DFT results

## Lu2Cu3O7 (space group Pnnm, orthorhombic)
r2SCAN meta-GGA results
remark: the magnetic order is undecided
total magnetic moment: 1.05 μB per formula unit

## CuInGa3 (space group I4mm, tetragonal)
r2SCAN meta-GGA results
magnetic moment per formula unit: 0.00 μB